DFT results

Crystal, Symmetry, System, Theory, Remark, Result
Zr2Ir2In, "P4/mbm, No. 127", -, r2SCAN, -, elastic constant C11 226 GPa; elastic constant C12 146 GPa; elastic constant C13 131 GPa; elastic constant C33 247 GPa; elastic constant C44 73.2 GPa; elastic constant C66 67.8 GPa
La2CuSbSe4S, Pnma, -, r2SCAN+rVV10, -, crystal density 6.17 g/cc; crystal binding energy relative to isolated atoms 4.68 eV/atom
Ba3Nb2O2(PO4)4, "P-1, No. 2", titanium incorporated on the niobium sublattice (Ti_Nb), r2SCAN with HSE06 band edges, -, unpaired electron number in the q = +1 state 0.00; unpaired electron number in the q = 0 state 1; unpaired electron number in the q = -1 state 0.00
Rb5KBi2, P-6m2, -, r2SCAN+rVV10 shifted to the HSE06 gap, -, long-wavelength limit of the optical refractive index n_∞ 2.82; ε_∞ 7.94; refractive index at 589 nm 2.30; optical anisotropy Δn in the long-wavelength limit 0.237; birefringence at 589 nm 0.290; direct absorption onset at α = 1 μm⁻¹ 0.58 eV
LaAs3O9, "Cmcm, No. 63", -, r2SCAN, -, volume per atom 11.1 Å³ per atom
ScGeMoO6, "P42nm, No. 102", -, r2SCAN+U, -, site-averaged Mo spin moment (incl. induced contributions) 1 Bohr magnetons
Sc6InGa5, "Immm, No. 71", -, r2SCAN, -, bulk resistivity times mean free path along the axis where the product is largest 23.9 ×10⁻¹⁶ Ω m²
Fe7Mn, "Im-3m, No. 229", -, PBEsol, -, net spin moment 1.96 μB per atom
"melt-quenched amorphous SiSrAlON (30.6 at.% Si, 10.5 at.% Sr, 2.6 at.% Al, 18 at.% O and 38.3 at.% N)", -, -, r2SCAN+rVV10, a learned potential made the glass, volumetric mass density 3.32 g/cc
Cr(110) on a Hf-terminated SrHfO3(101) (orthorhombic perovskite type) substrate, -, -, r2SCAN+rVV10, this method failed a lab check: a work of adhesion's change between two substrates, "work of separation 2.03 J/m2; min(W_sep, 2γ_metal) 2.03 J/m2; Young–Dupré contact angle 111 °"
Ni2Se3, "P-31c, No. 163", -, r2SCAN, -, bulk resistivity times mean free path along the axis where the product is largest 34.2 ×10⁻¹⁶ Ω m²; transport spin polarization 2 %
Y6InSe3S2, "C2/m, No. 12", -, r2SCAN, -, bulk resistivity times mean free path along the axis where the product is largest 36.8 ×10⁻¹⁶ Ω m²
BeHg2TeSe2, "Cmc21, No. 36", -, optPBE-vdW, -, volume per atom 27.8 Å³ per atom
AlVO4, "C2221, No. 20", n-type carriers, r2SCAN + SOC, -, Seebeck coefficient at 300 K and a carrier concentration of 1e+18 cm⁻³ -750 uV/K; Seebeck coefficient at 300 K and a carrier concentration of 1e+19 cm⁻³ -552 uV/K; Seebeck coefficient at 300 K and a carrier concentration of 1e+20 cm⁻³ -354 uV/K; Seebeck coefficient at 300 K and a carrier concentration of 1e+21 cm⁻³ -168 uV/K
C10H16BrN2S4Sb, P-1, -, r2SCAN+rVV10, -, valence-band hole effective mass at an angle of 24° to the reciprocal axis a* 15 m_e; hole effective mass at 23° from the normal to the ac plane 16 m_e; effective mass of holes in a direction inclined at 15° to [11−1] 28 m_e
Ca4Si2O7F2, "P21/c, No. 14", "manganese incorporated on the calcium sublattice (Mn_Ca), 4e site, x = 0.03, y = 0.08, z = 0.32, in the growth limit that most favours the defect", r2SCAN with HSE06 band edges, -, formation energy E_f of the defect with charge +2 for a Fermi level at the top of the valence band -3.30 eV; formation energy E_f of the defect with charge +1 for a Fermi level at the top of the valence band -2.19 eV; formation energy E_f of the defect with charge -1 for a Fermi level at the top of the valence band 6.87 eV; formation energy E_f of the defect with charge -2 for a Fermi level at the top of the valence band 13.59 eV
Cd3InGa8, P-4m2, -, r2SCAN, -, crystal density 6.795 g/cc; average nearest-neighbor distance ⟨d_NN⟩ 2.770 angstrom; lattice parameter along the a axis 6.166 angstrom; lattice parameter c 6.492 angstrom; average nearest-neighbor distance around In (CN = 16) 3.382 angstrom; average nearest-neighbor distance around Cd (CN = 16) 3.356 angstrom
NiMnO3, Pnna, -, r2SCAN+U, -, shear modulus 83 GPa; E-modulus 210 GPa
Pd7Bi2SbAs2, "I4/mmm, No. 139", -, r2SCAN, -, perceptual lightness L* 85; colour parameter a* -1; CIELAB b* 3; CIELAB chroma C* 3
BaAl2SiS6, "P1, No. 1", -, r2SCAN, signs depend on the cell's orientation, piezo coefficient d31 0.8 pC/N; piezo coefficient d32 0.5 pC/N; piezo coefficient d33 -5.8 pC/N; piezo coefficient d34 -11.5 pC/N; piezo coefficient d35 6.5 pC/N; piezo coefficient d36 -5.4 pC/N
Ba6CoSc2Ta3O18, "P-3m1, No. 164", -, r2SCAN+rVV10, -, incompressibility 171 GPa
ScIrSn2, Cmcm, -, r2SCAN, -, shear modulus 39.5 GPa; E-modulus 107 GPa; Poisson's ratio σ 0.35; crystal density 9.65 g/cc; bulk modulus 121 GPa; universal anisotropy factor A_U 1.2
InGaAs2(001) contacted by Ti2N, -, -, r2SCAN with HSE06 band edges, this method failed its lab check, electron barrier height 0.09 eV; hole barrier height 0.43 eV
LaRuAl4Ge2, P4/mmm, -, r2SCAN, -, "Al 3p orbital occupancy per atom 1.9; aluminum 3p band centre (filled states only, Fermi level at zero) -4.03 eV; Ge 4s orbital occupancy per atom 1.3; germanium 4s band centre (filled states only, Fermi level at zero) -9.15 eV; Ge 4p orbital occupancy per atom 2.9; germanium 4p band centre (filled states only, Fermi level at zero) -3.66 eV"
I4/m Ti4O5(101) on R-3m Sb2Te3(0001), -, -, r2SCAN+rVV10, this method failed a lab check: work of separation, work of separation 2.26 J/m2
Ca2TiSnSi2O10, "P-1, No. 2", n-type carriers, r2SCAN + SOC, "The electrons are so heavy that they may hop rather than move in bands, which the calculation assumes", maximum power factor divided by relaxation time at 300 K 12 ×10¹⁰ W/(m K² s); maximum power factor divided by relaxation time at 600 K 12 ×10¹⁰ W/(m K² s); maximum power factor divided by relaxation time at 900 K 11 ×10¹⁰ W/(m K² s)
Na2H2Cl3F, "Pm, No. 6", -, HSE06, -, theoretical band gap 6.36 eV
ScRu2Ge, P4/mmm, -, r2SCAN, -, interband part of Im ε(ω) at a photon energy of 3 eV 17; interband part of Im ε(ω) at a photon energy of 5 eV 16
Ti3Fe2Cu, P4/mmm, -, r2SCAN, -, interband part of Im ε(ω) at a photon energy of 3 eV 19; interband part of Im ε(ω) at a photon energy of 5 eV 9.9
Ca3AlN3, "P21/c, No. 14", -, r2SCAN shifted to the HSE06 gap, -, long-wavelength limit of the optical refractive index n_∞ 2.24; ε_∞ 5.03; refractive index at 589 nm 2.35; optical anisotropy Δn in the long-wavelength limit 0.025; birefringence at 589 nm 0.038; V-number 16
CuHgTe2, "I-42d, No. 122", (100) facet, r2SCAN+rVV10, -, electron work function 4.98 eV
Ba3Mn2IrO9, R-3m, "(10-14) surface, ending in half a plane of O over Mn2O2, from the bulk band edges", HSE06, -, surface ionization potential (IP) 6.51 eV